First-principles data

compound; symmetry; case; functional; remark; result; experimental value
ordered Mg₀.₅Cd₀.₅S; R3m, #160; +0.5% axial strain in the [0001] direction; revTPSS; -; "energy relative to the unstrained cell 0.108 meV/atom; uniaxial stress, positive in tension 0.338 GPa"; -
intermetallic Nb₄Zn₃; P6/mmm, #191; in the unit cell of Nb₄Al₃; PET-OMAD-S (machine-learned potential); -; bulk modulus 130 GPa; -
C₈H₆CuN₃; P2₁/c, #14; -; r2SCAN+rVV10; -; "electron mass (at 22° from [101]) 2.4 m_e; electron mass (along b) 2.4 m_e; electron mass (at 14° from [10−1]) 9.6 m_e"; -
nickel tantalum oxide (NiTaO₄); P2/c, #13; at 300 kelvin; r2SCAN+U; -; "lattice thermal conductivity (a) 8.3 W/(m K); lattice thermal conductivity (b) 6.7 W/(m K); lattice thermal conductivity (c) 8.2 W/(m K)"; -
Pnma YScO₃(001)/Amm2 KNbO₃(010) junction; -; -; r2SCAN+rVV10; -; "work of separation 2.59 J/m²; shortest distance across 2.05 Å; interface dipole -0.34 eV"; -
intermetallic Ta₂MnFe₃; R3̄m, #166; -; r2SCAN + spin-orbit coupling; -; spin magnetisation 1.09 T; -
ScZrTa₃WC₄; R3m, #160; -; r2SCAN; -; computed band gap 0.0 eV; -
PtI2; Pmna; -; r2SCAN; -; bulk modulus 7 GPa; -
MgO; P63/mmc; at 300 K; r2SCAN; -; "lattice thermal conductivity 22 W/(m K); isotopically pure lattice thermal conductivity 24 W/(m K); lattice thermal conductivity in 100 nm grains 17 W/(m K); lattice thermal diffusivity 6.7 mm²/s; isochoric heat capacity 3.28 MJ/(m³ K); heat capacity weighted anharmonic linewidth percent of frequency 0.97"; MgO (Fm-3m): thermal conductivity = 36 W/(m K) (filler material)
rubidium copper zinc fluoride (Rb₂CuZnF₆); I4/mmm, #139; -; r2SCAN shifted to the HSE06 gap; -; "refractive index at 589 nm (across c) 1.54; refractive index at 589 nm (along c) 1.49"; -
calcium bismuth aluminum oxide (Ca₂BiAlO₆); P2₁/c, #14; -; r2SCAN; -; "electrons per atom (filled shells, O 2p) 5.2; band centre from the valence band top (filled shells, O 2p) -1.62 eV"; -
lanthanum gold zinc silicide (La₂AuZn₄Si₃); P4̄m2, #115; -; r2SCAN; -; "unscreened plasma energy of free electrons 3.31 eV; least unscreened plasma energy over polarisations 1.38 eV; lowest plasmon 13.84 eV; sunlight absorbed by an opaque piece 43 %; daylight through a 10 nm film 18 %; width of hyperbolic range 0.00 eV"; -
rubidium neptunium plutonium selenide (Rb₄Np₃PuSe₈); R3̄m, #166; -; r2SCAN+rVV10; -; "electron density of states mass 6.3 m_e; effective density of conduction states at 300 K 4e+20 per cm³; distance to the next conduction band of its spin 0.00 eV; distance to the conduction bottom of the other spin 0.81 eV; hole mass 0.91 m_e; hole density of states mass 1.2 m_e"; -
BeOsSn; I4mm; -; N12; without LO-TO splitting; highest zone-center phonon 460 cm-1; -
lithium zinc chloride (LiZnCl₃); Cmc2₁, #36; -; r2SCAN+rVV10; -; "energy above hull 8 meV/atom; cohesive energy 3.15 eV/atom; density 2.79 g/cm³"; -
intermetallic NiAg₂Cu₄; R3m, #160; -; r2SCAN; -; "density of states within about 0.2 eV of the Fermi level 0.394 states/eV per atom; spin polarisation near the Fermi level -23.86 %"; -
cobalt silicide (Co₃Si); Pm3̄m, #221; ferromagnetic; MS1; doubtful; volume 11 Å³/atom; -
P2₁/m HfSe₃(101)/P6₃/m Si₃N₄(101̄0) junction; -; -; r2SCAN+rVV10; -; "work of separation 0.711 J/m²; shortest distance across 2.30 Å; interface dipole -0.789 eV"; -
Sr₃CaCu₉Zn₁₂N₃; P4mm, #99; -; r2SCAN; -; magnetic moment 0.0 μB/atom; -
intermetallic CoNi₄Cu; P4/mmm, #123; (101)-oriented surface, slab thickness = 9.6 Å; PBEsol; -; "mean distance to the nearest neighbour 2.390 Å; distance between the film's outermost nuclei 8.515 Å; shortest distance between two atoms 2.324 Å"; -
BTaO₄; F4̄3m, #216; -; r2SCAN; doubtful; hole mass (harmonic mean over directions) 1.897 m_e; -
Pm3̄m TiRu(110)/Fm3̄m Ir(110) junction; -; -; r2SCAN+rVV10; -; "work of separation 5.63 J/m²; shortest distance across 2.45 Å; contact potential -0.56 eV"; -
LiAgSiSSe₂; P2₁, #4; -; SOGGA11-X; -; "computed smallest direct gap 4.960 eV; median energy of the optical transitions 8.915 eV"; -
Ba₂IrSbN; P4/mmm, #123; -; r2SCAN+rVV10; -; "interband ε2 (0.5 eV) 25; interband ε2 (0.75 eV) 15; interband ε2 (1 eV) 11; interband ε2 (1.25 eV) 8.4; interband ε2 (1.5 eV) 6.7; interband ε2 (2 eV) 4.3"; -